DFT results

BLYP gives a (110)-oriented surface of monoclinic Ba4TeI4 (C2/m) (9.2 Å film) (remark: doubtful: it includes the strain energy of another functional's geometry) an E_surf of 0.20 J m⁻².

DFT-PBEsol gives the (100) surface of TaRh (P4/mmm) an E_surf of 2.94 J m⁻².